Within r²SCAN+U, UP₂O₇ (Pna2₁, orthorhombic) is found to have an energy above hull (E_hull) of 0.0 meV/atom and a crystal density of 5.19 g/cm³.
Li₂Ca₂PAs (P6̄m2, hexagonal) was studied in r²SCAN+D3(BJ) (remark: doubtful: it includes the strain energy of another functional's geometry), where its E_form equals -1.22 eV/atom.
Within DFT-r2SCAN, CoRuGaGe (F4̄3m, cubic) is found to have a CIE L* of 76, a CIELAB a* of 1, a color parameter b* of 1 and a chroma (C*ab) of 1.
Within DFT-r2SCAN, CaTiSiO₅ (C2/c, monoclinic) (for T = 300 K) is found to have a lattice thermal conductivity (kL) of 3.4 W/mK, a lattice contribution to thermal conductivity in the isotopically pure limit of 3.4 W/mK, a phonon thermal conductivity κph in grains of size 100 nm of 3.0 W/mK, a phononic thermal diffusivity of 1.4 mm²/s, a CV/V of 2.52 MJ/(m³ K) and a mode-heat-capacity-weighted average anharmonic linewidth as a percentage of frequency of 4.0. When CaTiSiO5 (titanite, P21/c) is measured, the thermal conductivity is 2.34 W/(m K) (293 K).
A native selenium interstitial (Seᵢ) in orthorhombic BiSbSe₃ (Pnma, orthorhombic) was studied in r²SCAN+rVV10 with HSE06 band edges (remark: further charges may be stable), where its zero-phonon line energy E_ZPL for capture of a hole by the defect with charge +1 equals 0.84 eV and its reorganisation energy λ for hole capture by a centre of charge +1 equals 0.49 eV.
Within DFT-r2SCAN, AgIr₃O₉ (P2₁/m, monoclinic) is found to have an average volume per atom of 11.5 Å³/atom.
Within DFT-r2SCAN, CuIn₂ (Fm3̄m, cubic) is found to have a real part of the dielectric constant at a wavelength of 633 nm of -12 and an optical dielectric constant (imaginary part, 633 nm) of 47.
Within DFT-r2SCAN, In₅S₅Br (Pmn2₁, orthorhombic) is found to have a Br rms displacement from equilibrium along a, ⟨u_a²⟩^(1/2), at 298 K of 0.119 angstrom, a root-mean-square displacement of bromine atoms along b at 298 K of 0.122 angstrom and a 298 K rms displacement ⟨u_c²⟩^(1/2) of bromine atoms of 0.140 angstrom.